formula & method & cell volume V \\
\hline
Co (α, fcc, Fm-3m, 4 atoms per cell, phase not stable at room temperature, measurement temperature unclear) & experiment & 44.66 Å³, or 11.17 Å³ per atom \\
InAs (F-43m, 8 atoms per cell) & experiment & 222.4 Å³, or 27.80 Å³ per atom \\